[r2SCAN meta-GGA] CdCuOS (P4/nmm): unit-cell volume (8 atoms) = 129.7 Å³
[GGA-PBE] VTi2Hf2Si3 (#6): unit-cell volume (8 atoms) = 132.4 Å³
[r2SCAN meta-GGA] ZrSi2O6 (#15): unit-cell volume = 462.2 Å³, number of formula units Z = 4
[PET-MAD-S 1.6 (machine-learned potential)] TiNb2N3 (C2/c): unit-cell volume = 248.4 Å³, number of formula units Z = 4, volume per atom = 10.35 Å³